Calculated properties

When BaScAu₂Ga₂ (P3̄m1) is calculated with HISS, the unit cell volume is 139.0 Å³ and the number of atoms in the cell is 6. When tantalum phosphide (P6₃/mmc) is calculated with r2SCAN meta-GGA, the unit cell volume (4 atoms) is 62.72 Å³. When Ca₄ZrTi₃Si₄O₂₀ (P1̄) is calculated with PBE0, the unit cell volume is 378.2 Å³ and the number of formula units Z is 1. We ran HSE06 hybrid DFT on CsLi₂F₃ (I4/mmm) and found that its unit cell volume is 164.0 Å³ and its number of atoms in the cell is 12.